DFT results

ScRuCuAl intermetallic in No. 47 | r²SCAN | colour CIELAB (L*): 75 | colour CIELAB (a*): 2 | colour CIELAB (b*): 6 | colour CIELAB (C*): 7
CrRu2Ir intermetallic in No. 123 | r²SCAN | colour CIELAB (L*): 85 | colour CIELAB (a*): -1 | colour CIELAB (b*): 0.00 | colour CIELAB (C*): 1
TiNbNi intermetallic in No. 46 | r²SCAN | colour CIELAB (L*): 82 | colour CIELAB (a*): 2 | colour CIELAB (b*): 5 | colour CIELAB (C*): 5
MgSn3Se4 (magnesium tin selenide) in No. 166 | r2SCAN+rVV10 | colour CIELAB (L*): 80 | colour CIELAB (a*): -4 | colour CIELAB (b*): -2 | colour CIELAB (C*): 5
RhCu2Zn4 intermetallic in No. 65 | r²SCAN | colour CIELAB (L*): 86 | colour CIELAB (a*): 0.00 | colour CIELAB (b*): 6 | colour CIELAB (C*): 6
Sr2AuIn7 in P-4m2 | r²SCAN | colour CIELAB (L*): 82 | colour CIELAB (a*): 3 | colour CIELAB (b*): -3 | colour CIELAB (C*): 4
Au5ZnGa intermetallic in No. 63 | r²SCAN | colour CIELAB (L*): 85 | colour CIELAB (a*): 1 | colour CIELAB (b*): 4 | colour CIELAB (C*): 4
Mg4RhAu intermetallic in No. 12 | r²SCAN | colour CIELAB (L*): 80 | colour CIELAB (a*): 0.00 | colour CIELAB (b*): -1 | colour CIELAB (C*): 1
Ca3ScAl8 in R3m | r²SCAN | colour CIELAB (L*): 81 | colour CIELAB (a*): -6 | colour CIELAB (b*): 0.00 | colour CIELAB (C*): 6
Sc4GeSbSe2 in P2/m | r²SCAN | colour CIELAB (L*): 70 | colour CIELAB (a*): 0.00 | colour CIELAB (b*): 4 | colour CIELAB (C*): 4
Ti5WC6 (titanium tungsten carbide) in No. 12 | r²SCAN | colour CIELAB (L*): 71 | colour CIELAB (a*): -2 | colour CIELAB (b*): -4 | colour CIELAB (C*): 4
AgGe2Te4 in No. 111 | r2SCAN+rVV10 | colour CIELAB (L*): 64 | colour CIELAB (a*): 2 | colour CIELAB (b*): 3 | colour CIELAB (C*): 4
CaAuZnGa2 intermetallic in No. 44 | r²SCAN | colour CIELAB (L*): 83 | colour CIELAB (a*): -3 | colour CIELAB (b*): 5 | colour CIELAB (C*): 6
Y5GaSe4 (yttrium gallium selenide) in No. 87 | r²SCAN | colour CIELAB (L*): 64 | colour CIELAB (a*): 3 | colour CIELAB (b*): 2 | colour CIELAB (C*): 4
TiV4Ga intermetallic in No. 65 | r²SCAN | colour CIELAB (L*): 77 | colour CIELAB (a*): 2 | colour CIELAB (b*): -4 | colour CIELAB (C*): 4
NbCuZnGa intermetallic in No. 47 | r²SCAN | colour CIELAB (L*): 70 | colour CIELAB (a*): 0.00 | colour CIELAB (b*): -3 | colour CIELAB (C*): 3
CaCu in Cmcm | r²SCAN | colour CIELAB (L*): 86 | colour CIELAB (a*): -6 | colour CIELAB (b*): 11 | colour CIELAB (C*): 13
NbW3 intermetallic in No. 225 | r²SCAN | colour CIELAB (L*): 79 | colour CIELAB (a*): 3 | colour CIELAB (b*): 2 | colour CIELAB (C*): 3
Sr2MgRh3As4 (strontium magnesium rhodium arsenide) in No. 115 | r²SCAN | colour CIELAB (L*): 72 | colour CIELAB (a*): 5 | colour CIELAB (b*): 29 | colour CIELAB (C*): 29
TaNb6Pd intermetallic in No. 200 | r²SCAN | colour CIELAB (L*): 85 | colour CIELAB (a*): 1 | colour CIELAB (b*): 5 | colour CIELAB (C*): 5
Pd6GaAs (palladium gallium arsenide) in No. 123 | r²SCAN | colour CIELAB (L*): 85 | colour CIELAB (a*): 0.00 | colour CIELAB (b*): 0.00 | colour CIELAB (C*): 0.00
Hf6InSb2 (hafnium indium antimonide) in No. 189 | r²SCAN | colour CIELAB (L*): 79 | colour CIELAB (a*): -4 | colour CIELAB (b*): 13 | colour CIELAB (C*): 13
Sr2RhIr3Ge4 in P-4m2 | r²SCAN | colour CIELAB (L*): 78 | colour CIELAB (a*): 5 | colour CIELAB (b*): 1 | colour CIELAB (C*): 5
Pd2Te3 in R-3m | r2SCAN+rVV10 | colour CIELAB (L*): 91 | colour CIELAB (a*): -1 | colour CIELAB (b*): 5 | colour CIELAB (C*): 5